HfNbN2 (space group P-6); PET-OMat-S (machine-learned potential); volume of the conventional unit cell 146.5 Å³; number of atoms in the cell 12; volume per atom 12.21 Å³
monoclinic Al2Cu2Te3Se (space group C2); HSE06; unit cell volume 418.4 Å³; number of atoms in the cell 16
zinc-blende GaAs (space group F-43m); LDA; conventional cell volume 177.7 Å³; number of atoms in the cell 8
orthorhombic Zn4ScCa (space group Pmmm); LDA; unit cell volume (Z = 1) 105.0 Å³
NiCu (space group C2/m); MACE-MPA-0 (machine-learned potential); conventional cell volume 91.28 Å³; number of formula units Z 4
rhombohedral ZnMg3STe3 (space group R3m); PBEsol; cell volume (hexagonal axes, 24 atoms) 697.1 Å³; volume per atom 29.05 Å³
fluorite-type tin(IV) oxide; PET-OMat-S (machine-learned potential); conventional cell volume 136.5 Å³; number of formula units Z 4
tetragonal Al2La4O (space group I4/mmm); TM; unit cell volume (14 atoms) 391.3 Å³
hexagonal Ag2SbTe (space group P-6m2); PBEsol; cell volume (4 atoms) 94.10 Å³
rhombohedral AlInTe2 (space group R-3m); LDA; unit-cell volume (hexagonal axes) 314.5 Å³; number of formula units Z 3
MnAgF6 (space group R-3); PBEsol; unit cell volume (hexagonal axes, 24 atoms) 307.3 Å³
rhombohedral TaMg2LuO6 (space group R3); HSE06; unit cell volume (hexagonal axes, 30 atoms) 343.5 Å³; volume per atom 11.45 Å³